{"formula": "orthorhombic In₃Ga₃NAs₅", "sg": "#25", "xc": "HISS+SOC", "cell volume [Å³]": 272.3, "number of atoms in the cell": 12}